We ran DFT (PBE) on Ge4 Hf1 Si4 Ti2 Zr1 (space group C2) and found that its unit-cell volume is 390.7 Å³ and its number of atoms in the cell is 24.
We ran r²SCAN+U on Fe2 Mo1 O6 (space group Pbcn) and found that its unit cell volume is 386.6 Å³ and its number of formula units Z is 4.
When Pb1 S2 Se2 Sn7 Te4 (space group P1) is calculated with MACE-MPA-0 (machine-learned potential), the cell volume is 481.3 Å³ and the number of formula units Z is 1.
We ran HSE12s on Ni1 Si1 Ta1 (space group F-43m) and found that its unit-cell volume (Z = 4) is 176.4 Å³.
When C1 N7 Ta8 (space group Fm-3m) is calculated with DFT (r2SCAN), the volume of the unit cell (64 atoms) is 685.4 Å³ and the volume per atom is 10.71 Å³.
When Er1 In5 Rh1 (space group P4/mmm) is calculated with DFT (r2SCAN), the unit cell volume is 159.6 Å³ and the number of atoms in the cell is 7.
We ran MACE-MPA-0 (machine-learned potential) on Co6 Mg1 Sc1 Ti4 (space group I4/mmm) and found that its cell volume is 327.5 Å³ and its number of formula units Z is 2.
When As1 O3 Sc1 (space group R3m) is calculated with PET-MAD-S 1.6 (machine-learned potential), the cell volume (hexagonal axes) is 217.6 Å³, the number of formula units Z is 3 and the volume per atom is 14.51 Å³.
We ran PET-MAD-S 1.6 (machine-learned potential) on C1 Mg1 Ti3 (space group Pm-3m) and found that its unit cell volume (5 atoms) is 76.66 Å³.
When Cd6 N1 Si2 (space group Fm-3m) is calculated with PET-OMAD-S (machine-learned potential), the conventional cell volume is 674.2 Å³ and the number of atoms in the cell is 36.
When CuAu-type InGaAs2 is calculated with PBEsol+SOC, the cell volume V is 101.3 Å³ and the number of atoms in the cell is 4.
We ran RPBE on K2 Nb1 O6 Ta1 (space group P4/mmm) and found that its unit cell volume is 132.8 Å³ and its number of formula units Z is 1.
When ZnPbBr4 (space group P2/m) is calculated with rVV10, the unit cell volume (Z = 1) is 183.0 Å³.
We ran DFT-LDA on Ge3 Si5 (space group P-43m) and found that its volume of the unit cell (8 atoms) is 162.6 Å³.
When La2AlCd (space group P4/mmm) is calculated with HISS, the unit cell volume is 116.9 Å³ and the number of atoms in the cell is 4.
When O5 S1 Ti3 (space group P31m) is calculated with SevenNet-0+D3(BJ) (machine-learned potential), the cell volume (Z = 1) is 120.6 Å³.
We ran PET-OMat-S (machine-learned potential) on Al1 Ga4 Rh1 (space group I4/mcm) and found that its unit cell volume is 408.1 Å³, its number of atoms in the cell is 24 and its volume per atom is 17.00 Å³.
We ran AM05 on Ca1 Ga4 V2 (space group I4/mmm) and found that its volume of the conventional unit cell (14 atoms) is 222.7 Å³ and its volume per atom is 15.91 Å³.
When Pb2 Se1 Te1 (space group R3m) is calculated with r²SCAN+rVV10, the unit-cell volume (hexagonal axes, 24 atoms) is 966.9 Å³.
When Ge1 Ru5 Ti4 (space group P4/mmm) is calculated with DFT (PBEsol), the volume of the conventional unit cell is 139.7 Å³, the number of formula units Z is 1 and the volume per atom is 13.97 Å³.
We ran DFT (r2SCAN) on Ni1 Sc1 Si1 (space group P-62m) and found that its cell volume V is 130.1 Å³ and its number of formula units Z is 3.
When Ta8Pt (space group Fmmm) is calculated with DFT (PBEsol), the unit cell volume (36 atoms) is 620.6 Å³.
We ran PET-OMat-S (machine-learned potential) on Al4 As3 P1 (space group Amm2) and found that its unit cell volume is 365.5 Å³ and its number of formula units Z is 2.
When chalcopyrite CuInSe2 (space group I-42d) is calculated with DFT (PBE), the cell volume (Z = 4) is 406.8 Å³.